Calculated properties

Task: estimate the GGA-PBEsol result for tetragonal IrRu in P4/mmm, #123 (lattice fixed to that of NbIr).
Answer: min. optical phonon freq. at Γ (imag. as negative) 90.30 cm-1

Q: What does MACE-MPA-0 (machine-learned potential) give for SbGa4As5 in Cm?
A: The min. optical phonon freq. at Γ (imag. as negative) is 17.31 cm-1.

Experimentally, unstrained O3PbTi (P4mm) has a thermal conductivity of 2 W/(m K) (single crystal).
Q: What does GGA-PBEsol give for tetragonal O3PbTi in P4mm, #99 (-1.6% biaxial strain parallel to (001))?
A: The min. optical phonon freq. at Γ (imag. as negative) is 99.28 cm-1, the mean phonon thermal conductivity κph at a temperature of 300 K is 5.504 W/mK, the phonon thermal conductivity perpendicular to the c-axis at room temperature is 6.490 W/mK, the c-axis lattice thermal conductivity at room temperature is 3.533 W/mK and the lattice thermal conductivity (κxx + κyy + κzz)/3 at room temperature with one isotope per element is 5.517 W/mK.

Q: What does GGA-PBEsol give for TiNbAl2 in I-4m2?
A: The min. optical phonon freq. at Γ (imag. as negative) is 178.8 cm-1, the phonon-limited basal-plane resistivity at room temperature is 36.87 uOhm cm, the 300 K lattice-scattering resistivity along c is 21.72 uOhm cm, the e-ph coupling constant is 0.359 and the electron mean free path at room temperature is 4.927 nm.